{"formula": "Bi₄V₂O₁₁", "sg": "P2₁/c, #14", "xc": "DFT-r2SCAN", "unit cell volume (34 atoms) [Å³]": 491.3}
{"formula": "PbSrTiZrO₆", "sg": "F4̄3m, #216", "xc": "DFT-PBEsol", "volume of the conventional unit cell [Å³]": 519.9, "number of atoms in the cell": 40, "volume per atom [Å³]": 13.00}